DFT results

* KPtSn3 [#107]: r²SCAN R at λ = 450 nm 50 %, R at λ = 550 nm 47 %, R at λ = 633 nm 59 %, R at λ = 650 nm 60 %
* Yb2PtGe6 [Amm2]: r²SCAN R at λ = 450 nm 51 %, R at λ = 550 nm 56 %, R at λ = 633 nm 60 %, R at λ = 650 nm 60 %
* V6FeIn [Pm-3]: r²SCAN R at λ = 450 nm 58 %, R at λ = 550 nm 61 %, R at λ = 633 nm 65 %, R at λ = 650 nm 66 %
* MnAl2 [Cmmm]: r²SCAN R at λ = 450 nm 58 %, R at λ = 550 nm 59 %, R at λ = 633 nm 61 %, R at λ = 650 nm 60 %
* Au5In [#12]: r²SCAN R at λ = 450 nm 56 %, R at λ = 550 nm 67 %, R at λ = 633 nm 75 %, R at λ = 650 nm 77 %
* Rh5Ru4V4 [#87]: r²SCAN R at λ = 450 nm 71 %, R at λ = 550 nm 71 %, R at λ = 633 nm 70 %, R at λ = 650 nm 70 %
* Mg5Rh2Y [#71]: r²SCAN R at λ = 450 nm 52 %, R at λ = 550 nm 64 %, R at λ = 633 nm 69 %, R at λ = 650 nm 70 %
* LaAu3Al2 [Cmcm]: r²SCAN R at λ = 450 nm 50 %, R at λ = 550 nm 52 %, R at λ = 633 nm 52 %, R at λ = 650 nm 53 %
* Al2CrCu [#123]: r²SCAN R at λ = 450 nm 55 %, R at λ = 550 nm 55 %, R at λ = 633 nm 56 %, R at λ = 650 nm 56 %
* Ca8Mg2Sn [#71]: r²SCAN R at λ = 450 nm 49 %, R at λ = 550 nm 53 %, R at λ = 633 nm 59 %, R at λ = 650 nm 60 %
* AuCuZr2 [#99]: r²SCAN R at λ = 450 nm 60 %, R at λ = 550 nm 56 %, R at λ = 633 nm 53 %, R at λ = 650 nm 52 %
* AgHg2InSe4 [#121]: r2SCAN+rVV10 R at λ = 450 nm 27 %, R at λ = 550 nm 33 %, R at λ = 633 nm 31 %, R at λ = 650 nm 30 %